At the MS-B86bl level, GaB3N2P2 (Cm) shows a DOS within ~0.4 eV of E_F of 0.104 states/eV per atom.
At the r2SCAN+rVV10 level, Pt3S4 (Cmmm) shows an enthalpy of formation of -0.32 eV per atom.
According to r2SCAN, CaSc2S4 (Cmcm) has a V_zz(Ca) of 2.77 ×10²¹ V/m², an EFG asymmetry parameter η at the Ca site of 0.28, a magnitude of C_Q(Ca) of 2.74 MHz, a highest pure quadrupole resonance frequency of calcium of 0.582 MHz, a V_zz(Sc) of -2.06 ×10²¹ V/m² and an EFG asymmetry parameter η at the Sc site of 0.29.
According to PET-OMat-S (machine-learned potential), YCrNi6 (P4/mmm) has a Hill-averaged shear modulus G_H of 66.63 GPa, an isotropic Young's modulus in the Voigt–Reuss–Hill (VRH) scheme of 173.2 GPa, an elastic modulus C11 of 217.9 GPa, an elastic modulus C12 of 99.51 GPa, an elastic modulus C13 of 115.0 GPa and an elastic modulus C33 of 205.7 GPa.
At the SevenNet-0+D3(BJ) (machine-learned potential) level, boron monosulfide (BS) (Fmm2) shows a cell volume per atom of 14.0 Å3/atom.
According to r2SCAN, nickel monophosphide (NiP) (P63/mmc) has a bulk elastic modulus of 179 GPa.
At the r2SCAN level, YTi2Al20 (Fd-3m) shows an yttrium 4d density of states at the Fermi energy per eV per yttrium atom of 0.36, a titanium 3d density of states at the Fermi energy per eV per titanium atom of 0.50 and an aluminum 3p density of states at the Fermi energy per eV per aluminum atom of 0.18.
At the r2SCAN level, Rb2In2B2P4O16(OH)2 (P-1) shows a r2SCAN-calculated gap in the absence of spin-orbit effects of 5.07 eV.